Computed values

HSE06 + SOC predicts that trigonal WSeS (P-3m1, no. 164) has a Seebeck coefficient S (undoped, DOS scattering, 900 K) of 442 μV K⁻¹.
r²SCAN + SOC gives pyrite-type PtAs2 (remark: The undoped crystal's own electrons and holes change the coefficient by 10 μV/K or more up to 10¹⁹ per cm³ at 600 K and up to 10¹⁹ at 900 K, and the second set's often at heavier doping and lower temperature too. Those values hang on the gap, and on giving electrons and holes the same relaxation time. r2SCAN usually makes a gap too narrow. HSE06 gives these bands a gap of 0.64 eV) a Seebeck coefficient S (undoped, DOS scattering, 300 K) of -560 μV K⁻¹, a Seebeck coefficient S (undoped, DOS scattering, 600 K) of -293 μV K⁻¹ and a Seebeck coefficient S (undoped, DOS scattering, 900 K) of -197 μV K⁻¹.
r²SCAN + SOC gives β-Ga2Se3 a Seebeck coefficient S (undoped, DOS scattering, 900 K) of -864 μV K⁻¹.
HSE06 + SOC gives orthorhombic InCa2N (Cmcm, no. 63) a Seebeck coefficient S (undoped, DOS scattering, 600 K) of -15 μV K⁻¹ and a Seebeck coefficient S (undoped, DOS scattering, 900 K) of -24 μV K⁻¹.
HSE06 + SOC gives tetragonal CdKSb (P4/nmm, no. 129) a Seebeck coefficient S (undoped, DOS scattering, 300 K) of -216 μV K⁻¹, a Seebeck coefficient S (undoped, DOS scattering, 600 K) of -169 μV K⁻¹ and a Seebeck coefficient S (undoped, DOS scattering, 900 K) of -154 μV K⁻¹.
r²SCAN + SOC gives orthorhombic AlZnON (Pmc21, no. 26) a Seebeck coefficient S (undoped, DOS scattering, 900 K) of -877 μV K⁻¹.
r²SCAN + SOC predicts that monoclinic ScSi4B18C (C2/m, no. 12) (remark: The undoped crystal's own electrons and holes change the coefficient by 10 μV/K or more up to 10¹⁸ per cm³ at 900 K, and the second set's often at heavier doping and lower temperature too. Those values hang on the gap, and on giving electrons and holes the same relaxation time. r2SCAN usually makes a gap too narrow) has a Seebeck coefficient S (undoped, DOS scattering, 600 K) of -235 μV K⁻¹ and a Seebeck coefficient S (undoped, DOS scattering, 900 K) of -147 μV K⁻¹.
HSE06 + SOC gives Ga2SbP (P-4m2) a Seebeck coefficient S (undoped, DOS scattering, 600 K) of -346 μV K⁻¹ and a Seebeck coefficient S (undoped, DOS scattering, 900 K) of -234 μV K⁻¹.
HSE06 + SOC predicts that Cd2Zn2TeSe3 (C2) has a Seebeck coefficient S (undoped, DOS scattering, 900 K) of -912 μV K⁻¹.
HSE06 + SOC gives monoclinic SnPdSe4 (C2/m, no. 12) a Seebeck coefficient S (undoped, DOS scattering, 300 K) of 519 μV K⁻¹, a Seebeck coefficient S (undoped, DOS scattering, 600 K) of 283 μV K⁻¹ and a Seebeck coefficient S (undoped, DOS scattering, 900 K) of 202 μV K⁻¹.
r²SCAN + SOC predicts that BaYCuTe2S (Cmcm) (remark: The undoped crystal's own electrons and holes change the coefficient by 10 μV/K or more up to 10¹⁹ per cm³ at 900 K, and the second set's often at heavier doping and lower temperature too. Those values hang on the gap, and on giving electrons and holes the same relaxation time. r2SCAN usually makes a gap too narrow. HSE06 gives these bands a gap of 1.06 eV) has a Seebeck coefficient S (undoped, DOS scattering, 600 K) of -290 μV K⁻¹ and a Seebeck coefficient S (undoped, DOS scattering, 900 K) of -272 μV K⁻¹.
r²SCAN + SOC predicts that orthorhombic HgTlAsS3 (Cmce, no. 64) has a Seebeck coefficient S (undoped, DOS scattering, 900 K) of -811 μV K⁻¹.
r²SCAN + SOC predicts that TlHoSe2 (R-3m) has a Seebeck coefficient S (undoped, DOS scattering, 900 K) of 737 μV K⁻¹.
r²SCAN + SOC predicts that rhombohedral PtS2 (R-3m, no. 166) (remark: The undoped crystal's own electrons and holes change the coefficient by 10 μV/K or more up to 10¹⁹ per cm³ at 900 K, and the second set's often at heavier doping and lower temperature too. Those values, of which some even have their sign reversed, hang on the gap, and on giving electrons and holes the same relaxation time. r2SCAN usually makes a gap too narrow. HSE06 gives these bands a gap of 1.55 eV) has a Seebeck coefficient S (undoped, DOS scattering, 600 K) of -543 μV K⁻¹ and a Seebeck coefficient S (undoped, DOS scattering, 900 K) of -281 μV K⁻¹.
r²SCAN + SOC gives hexagonal PtMg2Si (P63/mmc, no. 194) (remark: The undoped crystal's own electrons and holes change the coefficient by 10 μV/K or more up to 10²¹ per cm³ at 300 K, up to 10²¹ at 600 K and up to 10²¹ at 900 K, and the second set's often at heavier doping and lower temperature too. Those values hang on the overlap, and on giving electrons and holes the same relaxation time) a Seebeck coefficient S (undoped, DOS scattering, 300 K) of 11 μV K⁻¹, a Seebeck coefficient S (undoped, DOS scattering, 600 K) of 23 μV K⁻¹ and a Seebeck coefficient S (undoped, DOS scattering, 900 K) of 31 μV K⁻¹.
HSE06 + SOC gives orthorhombic TlP5 (Pmc21, no. 26) a Seebeck coefficient S (undoped, DOS scattering, 900 K) of -630 μV K⁻¹.
HSE06 + SOC predicts that orthorhombic In2Sr3P4 (Pnnm, no. 58) has a Seebeck coefficient S (undoped, DOS scattering, 900 K) of -661 μV K⁻¹.
r²SCAN + SOC gives orthorhombic SnPtSe (Pca21, no. 29) (remark: The undoped crystal's own electrons and holes change the coefficient by 10 μV/K or more up to 10¹⁹ per cm³ at 600 K and up to 10²⁰ at 900 K, and the second set's often at heavier doping and lower temperature too. Those values, of which some even have their sign reversed, hang on the gap, and on giving electrons and holes the same relaxation time. r2SCAN usually makes a gap too narrow. HSE06 gives these bands a gap of 0.67 eV) a Seebeck coefficient S (undoped, DOS scattering, 300 K) of -693 μV K⁻¹, a Seebeck coefficient S (undoped, DOS scattering, 600 K) of -362 μV K⁻¹ and a Seebeck coefficient S (undoped, DOS scattering, 900 K) of -241 μV K⁻¹.
r²SCAN + SOC gives tetragonal BaSeS2 (P-421m, no. 113) a Seebeck coefficient S (undoped, DOS scattering, 900 K) of -772 μV K⁻¹.
r²SCAN + SOC gives monoclinic ordered GeTe0.8Se0.2 (C2/m, no. 12) (remark: The undoped crystal's own electrons and holes change the coefficient by 10 μV/K or more up to 10¹⁸ per cm³ at 300 K, up to 10¹⁹ at 600 K and up to 10²⁰ at 900 K, and the second set's often at heavier doping and lower temperature too. Those values hang on the gap, and on giving electrons and holes the same relaxation time. r2SCAN usually makes a gap too narrow. HSE06 gives these bands a gap of 0.28 eV) a Seebeck coefficient S (undoped, DOS scattering, 600 K) of 69 μV K⁻¹ and a Seebeck coefficient S (undoped, DOS scattering, 900 K) of 53 μV K⁻¹.
r²SCAN + SOC predicts that orthorhombic CuYCaTe2Se (Cmcm, no. 63) (remark: The undoped crystal's own electrons and holes change the coefficient by 10 μV/K or more up to 10¹⁹ per cm³ at 900 K, and the second set's often at heavier doping and lower temperature too. Those values hang on the gap, and on giving electrons and holes the same relaxation time. r2SCAN usually makes a gap too narrow. HSE06 gives these bands a gap of 1.01 eV) has a Seebeck coefficient S (undoped, DOS scattering, 600 K) of 84 μV K⁻¹ and a Seebeck coefficient S (undoped, DOS scattering, 900 K) of -33 μV K⁻¹.
r²SCAN + SOC predicts that rhombohedral Zn4NaAs3 (R-3m, no. 166) (remark: The undoped crystal's own electrons and holes change the coefficient by 10 μV/K or more up to 10¹⁹ per cm³ at 600 K and up to 10²⁰ at 900 K, and the second set's often at heavier doping and lower temperature too. Those values, of which some even have their sign reversed, hang on the gap, and on giving electrons and holes the same relaxation time. r2SCAN usually makes a gap too narrow. HSE06 gives these bands a gap of 0.66 eV) has a Seebeck coefficient S (undoped, DOS scattering, 300 K) of 354 μV K⁻¹, a Seebeck coefficient S (undoped, DOS scattering, 600 K) of 68 μV K⁻¹ and a Seebeck coefficient S (undoped, DOS scattering, 900 K) of -23 μV K⁻¹.
r²SCAN + SOC predicts that K2AuP (Cmcm) (remark: The undoped crystal's own electrons and holes change the coefficient by 10 μV/K or more up to 10¹⁹ per cm³ at 900 K, and the second set's often at heavier doping and lower temperature too. Those values hang on the gap, and on giving electrons and holes the same relaxation time. r2SCAN usually makes a gap too narrow. HSE06 gives these bands a gap of 1.41 eV) has a Seebeck coefficient S (undoped, DOS scattering, 600 K) of -873 μV K⁻¹ and a Seebeck coefficient S (undoped, DOS scattering, 900 K) of -580 μV K⁻¹.